Simulation summary

DFT (r2SCAN) gives cubic magnesium fluorotitanate (Fm-3m, cubic) a nearest-neighbour Ti–F distance of 1.87 Å and a nearest-neighbour Mg–F distance of 1.98 Å.
r2SCAN+rVV10 with HSE06 band edges predicts that the cubic CsH(110)/cubic La$_{2}$Hf$_{2}$O$_{7}$(110) heterojunction has a valence-band offset (CsH minus La$_{2}$Hf$_{2}$O$_{7}$) of 2.27 eV and a conduction-band offset (CsH minus La$_{2}$Hf$_{2}$O$_{7}$) of -0.42 eV.